First-principles data

At the r²SCAN level, Ba3P4O13 (P1) shows an average electron effective mass of 0.52 mₑ.
At the r²SCAN level, cubic Hg3PbF8 (Pm-3m, #221) shows an average electron effective mass of 2.10 mₑ.
At the r²SCAN level, beta-tridymite SiO2 (strained +1.2% in shear between [1-100] and [0001]) shows an average electron effective mass of 0.60 mₑ. When SiO2 (amorphous) is measured, the electron mass is 0.5 m_e (film, tunnelling effective mass, thermally grown thin oxide, Fowler-Nordheim tunnelling).
According to r²SCAN, orthorhombic Au2TlRbI4 (I222, #23) (remark: doubtful) has an average electron effective mass of 1.09 mₑ.
At the PBEsol level, TlZn2I5 (C2) (remark: doubtful) shows an average electron effective mass of 0.64 mₑ.
At the r2SCAN+rVV10 level, monoclinic C11H11NO2 (P21, #4) shows an average electron effective mass of 11.00 mₑ.
According to r2SCAN+rVV10, triclinic C12H11BrN2O2S (P-1, #2) has an average electron effective mass of 8.40 mₑ.
According to HSE06, GeSiCSn (I212121) (+2% uniaxial strain along [010], other dimensions held) has an average electron effective mass of 0.36 mₑ.
At the r²SCAN level, monoclinic W3ZrRb2O12 (C2, #5) shows an average electron effective mass of 3.40 mₑ.
At the r2SCAN+rVV10 level, monoclinic Ca4Se3Cl2 (C2/m, #12) shows an average electron effective mass of 0.60 mₑ.
According to TASK, In2Ga2P2AsSb (C2) (3 + 3 superlattice) has an average electron effective mass of 0.09 mₑ.
At the r2SCAN+rVV10 level, monoclinic InTe (C2/m, #12) shows an average electron effective mass of 0.13 mₑ. As measured, InTe (tetragonal, I4/mcm) has an electron mass of 0.09 m_e.
According to optB88-vdW, Ga4C2SSe (I-4) (on the lattice of Al4C2SSe) has an average electron effective mass of 0.30 mₑ.
According to r2SCAN+rVV10, alpha-MoNiO4 (C2/m, #12) has an average electron effective mass of 2.07 mₑ.
According to rev-vdW-DF2, triclinic H3Se2 (P1, #1) (pressure: 2 GPa) has an average electron effective mass of 0.33 mₑ.
According to r²SCAN, Ca(N3)2 (Fddd) has an average electron effective mass of 0.90 mₑ.
According to BEEF-vdW, orthorhombic Sc2Se3 (Fddd, #70) (remark: doubtful) has an average electron effective mass of 0.47 mₑ.
At the r²SCAN level, orthorhombic Ba3P3O10Br (P212121, #19) shows an average electron effective mass of 0.50 mₑ.
According to r2SCAN+rVV10, rhombohedral CaTlSeCl (R3m, #160) has an average electron effective mass of 1.20 mₑ.
At the r²SCAN level, orthorhombic Cd2SrO3 (Immm, #71) shows an average electron effective mass of 0.23 mₑ.
According to r2SCAN+rVV10, KHgI (P4/nmm) has an average electron effective mass of 0.37 mₑ.
At the r²SCAN level, beta-TeO3 (ε_[0001] = -0.8%, uniaxial) shows an average electron effective mass of 0.53 mₑ.
At the r2SCAN+rVV10 level, monoclinic ThPb3Na2Se6 (C2/m, #12) shows an average electron effective mass of 0.33 mₑ.
According to r²SCAN, triclinic HgScC2O6 (P-1, #2) has an average electron effective mass of 7.20 mₑ.
At the HSE06 level, tetragonal CdNaKSe2 (I-4m2, #119) shows an average electron effective mass of 0.20 mₑ.
At the rVV10 level, monoclinic C8H18N4O6 (P21/c, #14) (remark: doubtful) shows an average electron effective mass of 4.86 mₑ.
At the r²SCAN level, monoclinic CuCaSrO3 (C2/m, #12) shows an average electron effective mass of 1.90 mₑ.
At the TASK level, RbAlS2 (Immm) shows an average electron effective mass of 0.71 mₑ.
At the r²SCAN level, trigonal Sb3GaP4 (P3m1, #156) shows an average electron effective mass of 0.47 mₑ.
At the MS0 level, Li4AuNI2 (Immm) shows an average electron effective mass of 0.23 mₑ.
According to r2SCAN+rVV10, NdSI (R-3m) has an average electron effective mass of 1.30 mₑ.
At the r²SCAN level, triclinic VPdCaO5 (P-1, #2) shows an average electron effective mass of 0.61 mₑ.